DFT results

- BaSr7 in P-6m2: DFT-r2SCAN unit-cell volume 464.8 Å³, number of atoms in the cell 8
- NaCu3ZrSe2S2 in Cmm2: DFT-PBEsol unit-cell volume 381.5 Å³, number of atoms in the cell 18
- B1 HfN: DFT-r2SCAN unit-cell volume (8 atoms) 92.56 Å³
- Hf3SSe2Te3 in P3m1: rVV10 unit-cell volume 251.1 Å³, number of atoms in the cell 9
- LaPdGa3 in I-4m2: DFT-r2SCAN unit-cell volume 196.8 Å³, number of formula units Z 2
- ScNiAl in Pnma: DFT-r2SCAN unit-cell volume (12 atoms) 189.1 Å³
- Li2SrBr4 in P4_122: DFT-r2SCAN unit-cell volume (28 atoms) 816.5 Å³
- Rh2B in Pnnm: HSE12 unit-cell volume 69.82 Å³, number of atoms in the cell 6, volume per atom 11.64 Å³